Simulation summary

trigonal NaLaTe2 in P-3m1 was studied in DFT-PBEsol, where its ΘD (elastic) equals 176.7 K.

Within DFT-r2SCAN, Cs2MnF4 in I4/mmm is found to have a ΘD (elastic) of 223.6 K.

rhombohedral ZnHgTi2O6 in R3 was studied in MACE-MPA-0 (machine-learned potential), where its ΘD (elastic) equals 306.7 K.

Within DFT-PBEsol, monoclinic Sr2Ca2Pb2P2BiSb in Cm is found to have a ΘD (elastic) of 129.3 K.